| Compound | Symmetry | Functional | Vibrational entropy (50 K) [J/(mol K)] | Vibrational entropy (100 K) [J/(mol K)] | Vibrational entropy (200 K) [J/(mol K)] | Vibrational entropy (298 K) [J/(mol K)] | Vibrational entropy (600 K) [J/(mol K)] | Vibrational entropy (1000 K) [J/(mol K)] |
|---|---|---|---|---|---|---|---|---|
| half-Heusler SnAuMn | - | r2SCAN | 18.3 | 49.5 | 93.9 | 122.4 | 174.0 | 211.8 |
| V2Nb2C3 | #12 | r2SCAN | 3.5 | 21.0 | 68.6 | 112.7 | 213.5 | 297.5 |
| Sm2O2S (samarium oxysulfide) | #164 | r2SCAN | 9.0 | 33.5 | 84.0 | 123.5 | 203.5 | 265.5 |
| OsCuBa2O6 | #139 | r2SCAN | 25 | 80 | 182 | 260 | 419 | 543 |
| Ga2ZnGeN4 | #121 | r2SCAN | 5.6 | 28.0 | 81.6 | 131.2 | 244.8 | 340.8 |
| La6Sb4O12Te3 | Fd-3m | r2SCAN | 88 | 248 | 520 | 722 | 1122 | 1435 |
| Rb2Bi2Se3O9F2 | #8 | r2SCAN | 72 | 191 | 378 | 517 | 796 | 1017 |
| ordered CoGa0.5Al0.5 | #225 | r2SCAN | 1.6 | 10.4 | 31.8 | 48.4 | 81.2 | 106.2 |